Calculated properties

- Ca3Fe2Re2O12 (P1): r²SCAN+U shifted to the HSE06 gap n at 589 nm along the indicatrix axis 11° from the crystallographic c axis 1.82, principal refractive index at 589 nm (38° from a) 2.19, refractive index at 589 nm for light polarized at 37° to b 2.29